formula; symmetry; functional; calculated energy band gap [eV]
KLiSnS2; C2/m; DD-PBE0; 2.93
BaCl2·2H2O; P21/c; HSE06; 6.84
Rb2HgPoS; P21/m; r2SCAN+rVV10; 0.83
KRb3Li4Te4; I4mm; HISS; 3.44